r2SCAN predicts that FeSi-type RuSi (P2<sub>1</sub>3, no. 198) has a max. principal κ<sub>L</sub> (300 K, BTE, r2SCAN) of 16.02 W/(m K).